Simulation summary

PrRu2P2 (I4/mmm) / r2SCAN meta-GGA / reflectivity (450 nm) 43 % / reflectivity (550 nm) 43 % / reflectivity (633 nm) 42 % / reflectivity (650 nm) 42 %